Computed values

[r2SCAN] ScTe (scandium monotelluride) [P6₃/mmc]: averaged Sc self-IFC = 79 N/m, averaged Te self-IFC = 118 N/m
[r2SCAN+U] Li2Ni3AsO8 [R-3]: averaged Li self-IFC = 72 N/m, averaged Ni self-IFC = 424 N/m, averaged As self-IFC = 514 N/m, averaged O self-IFC = 248 N/m
[r2SCAN] TiPdTeO₆ [P-31c]: averaged Pd self-IFC = 149 N/m, averaged Ti self-IFC = 324 N/m, averaged Te self-IFC = 693 N/m, averaged O self-IFC = 228 N/m
[r2SCAN] Ti₈ON₄ [P-4m2]: averaged Ti self-IFC = 209 N/m, averaged O self-IFC = 197 N/m, averaged N self-IFC = 253 N/m
[r2SCAN] Cu₅Pd₅B₂ [F-43m]: averaged Pd self-IFC = 152 N/m, averaged Cu self-IFC = 104 N/m, averaged B self-IFC = 116 N/m
[r2SCAN] SnTiAg₂S₄ [Pmn2₁]: averaged Ag self-IFC = 39 N/m, averaged Ti self-IFC = 261 N/m, averaged Sn self-IFC = 70 N/m, averaged S self-IFC = 110 N/m
[r2SCAN] CuY₃O₆ [P-1]: averaged Y self-IFC = 232 N/m, averaged Cu self-IFC = 384 N/m, averaged O self-IFC = 184 N/m
[r2SCAN+U+rVV10] FeSr₂O₃Br [P4/nmm]: averaged Sr self-IFC = 118 N/m, averaged Fe self-IFC = 280 N/m, averaged O self-IFC = 153 N/m, averaged Br self-IFC = 62 N/m
[r2SCAN+U] MgMn(CO3)2 [R-3]: averaged Mg self-IFC = 156 N/m, averaged Mn self-IFC = 129 N/m, averaged C self-IFC = 915 N/m, averaged O self-IFC = 408 N/m
[r2SCAN+rVV10] C₂H₃BF₄LiN [P2₁/c]: averaged Li self-IFC = 77 N/m, averaged B self-IFC = 604 N/m, averaged C self-IFC = 879 N/m, averaged N self-IFC = 693 N/m, averaged H self-IFC = 226 N/m, averaged F self-IFC = 226 N/m
[r2SCAN+rVV10] Cd₅Se₄S [P3m1]: averaged Cd self-IFC = 91 N/m, averaged Se self-IFC = 119 N/m, averaged S self-IFC = 112 N/m
[r2SCAN] Pt₅Ca [P6/mmm]: averaged Ca self-IFC = 50 N/m, averaged Pt self-IFC = 197 N/m
[r2SCAN] α-NaFeO2-type HfSrN₂: averaged Sr self-IFC = 142 N/m, averaged Hf self-IFC = 242 N/m, averaged N self-IFC = 168 N/m
[r2SCAN] TlBSe₃ [Cc]: averaged Tl self-IFC = 17 N/m, averaged B self-IFC = 213 N/m, averaged Se self-IFC = 145 N/m
[r2SCAN+rVV10] ZnSr₂SbP [Cmc2₁]: averaged Sr self-IFC = 66 N/m, averaged Zn self-IFC = 96 N/m, averaged Sb self-IFC = 97 N/m, averaged P self-IFC = 101 N/m
[r2SCAN] VCaLiO₄ [Cmcm]: averaged Li self-IFC = 49 N/m, averaged Ca self-IFC = 143 N/m, averaged V self-IFC = 815 N/m, averaged O self-IFC = 235 N/m
[r2SCAN+rVV10] SnCaS₂F [P4/nmm]: averaged Ca self-IFC = 115 N/m, averaged Sn self-IFC = 120 N/m, averaged S self-IFC = 84 N/m, averaged F self-IFC = 100 N/m
[r2SCAN] Mg₂Te₃O₈ [C2/c]: averaged Mg self-IFC = 153 N/m, averaged Te self-IFC = 454 N/m, averaged O self-IFC = 219 N/m
[r2SCAN] Sc₅Ge₃ [P6₃/mcm]: averaged Sc self-IFC = 112 N/m, averaged Ge self-IFC = 120 N/m
[r2SCAN+rVV10] Cs₂S₃ (dicesium trisulfide) [Cmc2₁]: averaged Cs self-IFC = 33 N/m, averaged S self-IFC = 118 N/m
[r2SCAN] Sr3Ga3N5 [P-1]: averaged Sr self-IFC = 113 N/m, averaged Ga self-IFC = 267 N/m, averaged N self-IFC = 191 N/m
[r2SCAN] AlZnBS₄ [I-4]: averaged Zn self-IFC = 113 N/m, averaged Al self-IFC = 209 N/m, averaged B self-IFC = 235 N/m, averaged S self-IFC = 190 N/m
[r2SCAN] Li₂Rb₂SiO₄ [P-1]: averaged Rb self-IFC = 49 N/m, averaged Li self-IFC = 91 N/m, averaged Si self-IFC = 715 N/m, averaged O self-IFC = 244 N/m
[r2SCAN+rVV10] BiSiTe₃ [R-3]: averaged Bi self-IFC = 76 N/m, averaged Si self-IFC = 199 N/m, averaged Te self-IFC = 89 N/m
[r2SCAN+rVV10] Ba4SeS3 [P2/m]: averaged Ba self-IFC = 75 N/m, averaged Se self-IFC = 70 N/m, averaged S self-IFC = 62 N/m
[r2SCAN+rVV10] VMn₂S₆ [C2/m]: averaged Mn self-IFC = 201 N/m, averaged V self-IFC = 109 N/m, averaged S self-IFC = 139 N/m
[r2SCAN] USrBa₂O₆ [P2₁/c]: averaged Ba self-IFC = 91 N/m, averaged Sr self-IFC = 137 N/m, averaged U self-IFC = 652 N/m, averaged O self-IFC = 130 N/m
[r2SCAN+rVV10] kesterite ZnCu₂GeTe₄: averaged Cu self-IFC = 74 N/m, averaged Zn self-IFC = 91 N/m, averaged Ge self-IFC = 150 N/m, averaged Te self-IFC = 130 N/m
[r2SCAN] chalcopyrite copper aluminum selenide [I-42d]: averaged Cu self-IFC = 61 N/m, averaged Al self-IFC = 168 N/m, averaged Se self-IFC = 151 N/m
[r2SCAN+rVV10] KSb₂ [C2/m]: averaged K self-IFC = 24 N/m, averaged Sb self-IFC = 86 N/m
[r2SCAN] RbSbF₆ (rubidium hexafluoroantimonate) [R-3]: averaged Rb self-IFC = 29 N/m, averaged Sb self-IFC = 827 N/m, averaged F self-IFC = 158 N/m
[r2SCAN] double perovskite MgLa₂GeO₆: averaged La self-IFC = 183 N/m, averaged Mg self-IFC = 203 N/m, averaged Ge self-IFC = 439 N/m, averaged O self-IFC = 191 N/m